Calculated properties

Within r2SCAN with HSE06 band edges, O vacancy in Sr5CaAl2O8F2 in Fmm2 (site 8c at 0 0.15 0.48) (remark: further charges may be stable) is found to have a (+/2+) defect level above the top of the valence band of 3.32 eV, a (+/2+) defect level below the bottom of the conduction band of 2.68 eV, a (0/+) defect level above the top of the valence band of 3.41 eV and a (0/+) defect level below the bottom of the conduction band of 2.58 eV.
Within r2SCAN+rVV10 with HSE06 band edges, P on S's site in 1T-HfS2 in P-3m1 is found to have a (-/0) defect level above the top of the valence band of 0.59 eV and a (-/0) defect level below the bottom of the conduction band of 1.27 eV.